Simulation summary

Q: What does r2SCAN+U give for Cu$_{2}$NiTaO$_{6}$ (copper nickel tantalum oxide) in P1?
A: The sizes of spin moments (with spin-orbit coupling, Ni) is 1.69 μB.

Q: What does DFT (r2SCAN) give for the Pu-Os compound PuOs$_{2}$ in Fd$\bar{3}$m?
A: The sizes of spin moments (with spin-orbit coupling, Pu) is 4.46 μB, the sizes of spin moments (with spin-orbit coupling, Os) is 0.47 μB and the net spin moment (with spin-orbit coupling) is 3.88 μB per formula unit.

Task: estimate the r2SCAN+U result for KTl$_{2}$Co$_{2}$F$_{7}$ (potassium thallium cobalt fluoride) in C2.
Answer: sizes of spin moments (with spin-orbit coupling, Co) 2.62 μB

Q: What does r2SCAN+U give for Li2CoSnO4 in P2/m?
A: The sizes of spin moments (with spin-orbit coupling, Co) is 2.60 μB.

Task: estimate the r2SCAN+U result for CsSn$_{2}$MoF$_{8}$ (cesium tin molybdenum fluoride) in P$\bar{1}$.
Answer: sizes of spin moments (with spin-orbit coupling, Mo) 1.76 μB and net spin moment (with spin-orbit coupling) 3.00 μB per formula unit

Task: estimate the DFT (r2SCAN) result for the U-Ir-Sn compound U$_{2}$Ir$_{2}$Sn in P4/mbm.
Answer: sizes of spin moments (with spin-orbit coupling, U) 1.50 μB

Q: What does r2SCAN+U give for Fr2AgCoF6 in Immm?
A: The sizes of spin moments (with spin-orbit coupling, Co) is 3.12 μB.

Q: What does r2SCAN+rVV10 give for GdOAt in P4/nmm?
A: The sizes of spin moments (with spin-orbit coupling, Gd) is 6.82 μB.